Calculated properties

r2SCAN meta-GGA gives YAgSeS [No. 166] an electron mass (in the ab plane) of 0.40 m_e and an electron mass (along c) of 0.38 m_e.
r2SCAN meta-GGA predicts that In$_2$Al$_5$As$_6$Sb [No. 160] (-2.25% biaxial strain in the (0001) plane, other dimensions held) has a calculated band gap of 0.0 eV.